Computed values

a learned potential (on structures that it relaxed and DFT didn't) run on SnLa2Na2Se5 (space group C2/m, No. 12), ion: Na, by: vacancy, directions: 1 finished: sodium vacancy migration energy Em (machine-learning interatomic potential) = 0.99 eV